compound, space group, system, theory, remark, cleavage energy [J/m2]
ordered In0.5Ga0.5Se, P-3m1, "freestanding sheet, 3 layers", LDA, -, 0.15
tin platinum selenide SnPtSe4, P2/m, "freestanding sheet, 2 layers", PBE+D3(BJ), -, 0.50
hafnium vanadium sulfide HfVS4, P2/m, "freestanding sheet, 1 layer", PBE+D3(BJ), -, 0.50
C, R-3m, "freestanding sheet, 4 layers", optB86b-vdW, -, 0.46
BiSb5Te9, Cm, "freestanding sheet, 1 layer", PET-OMat-S+D3(BJ) (machine-learned potential), -, 0.39
BN, Fmm2, "sheet, 1 layer", LDA, -, 0.15
Zn2PBr, P3m1, "freestanding sheet, 4 layers", SevenNet-l3i5+D3(BJ) (machine-learned potential), -, 0.30
Sb2SSeTe, P21/m, "sheet, 2 layers", MACE-MPA-0+D3(BJ) (machine-learned potential), -, 0.39
aluminum selenide AlSe, C2/m, "freestanding sheet, 4 layers", r2SCAN+D3(BJ), -, 0.24
tetragonal BaSnF4, -, "freestanding sheet, 2 layers", PBEsol+D3(BJ), -, 0.55
MoSeTe, P63mc, "sheet, 1 layer", r2SCAN+rVV10, -, 0.39
WMo2S4Se2, Cm, "freestanding sheet, 1 layer", SevenNet-l3i5+D3(BJ) (machine-learned potential), -, 0.55
Mo2S3Se, P2/m, "sheet, 2 layers", MACE-MPA-0+D3(BJ) (machine-learned potential), -, 0.56
ordered PtS0.5Te0.5, R3m, "freestanding sheet, 1 layer", LDA, -, 0.67
ordered InSe0.5S0.5, R3m, "freestanding sheet, 1 layer", PBE+D3(BJ), -, 0.30
SnSSe, Pmn21, "freestanding sheet, 2 layers", PET-OMat-S+D3(BJ) (machine-learned potential), -, 0.36
Sb2Ge3O9, P63/m, "freestanding sheet, 2 layers", LDA, -, 0.80
delta-GaSe, -, "freestanding sheet, 1 layer", r2SCAN+D3(BJ)-ATM, -, 0.21
GeBi2Te4, R-3m, "sheet, 2 layers", rev-vdW-DF2, -, 0.33
Na2H6SnO6, R-3, "sheet, 1 layer", LDA, doubtful: it includes the strain energy of another functional's geometry, 0.53
MnNiCl2I2, Cm, "freestanding sheet, 2 layers", rev-vdW-DF2, -, 0.25
3R-NbS2, R3m, "freestanding sheet, 2 layers", PBE+D3(BJ), -, 0.57
indium selenide InSe, R3m, "freestanding sheet, 3 layers", PBE+D3(BJ), -, 0.31
WSTe, R3m, "freestanding sheet, 1 layer", PBE+D3(BJ), -, 0.70
FeNbSe4, Cm, "sheet, 2 layers", LDA, doubtful: it includes the strain energy of another functional's geometry, 0.22
copper gallium iodide CuGaI4, C2/m, "freestanding sheet, 2 layers", LDA, -, 0.22
3R-MoSSe, R3m, "freestanding sheet, 2 layers", PBE+D3(BJ), -, 0.62
tantalum selenide TaSe2, P63/mmc, "freestanding sheet, 4 layers", PBE+D3(BJ), -, 0.62
WPBr, R3m, "freestanding sheet, 2 layers", PBE+D3(BJ), -, 1.19
Nb2W3S5Se5, Cm, "freestanding sheet, 2 layers", PET-MAD-S 1.6 (machine-learned potential), doubtful: it includes the strain energy of another functional's geometry, 0.02
tungsten molybdenum rhenium sulfide WMoReS6, Cm, "freestanding sheet, 2 layers", r2SCAN+D3(BJ), -, 0.49
Ge2SiP3, Cm, "freestanding sheet, 1 layer", SevenNet-l3i5+D3(BJ) (machine-learned potential), -, 0.48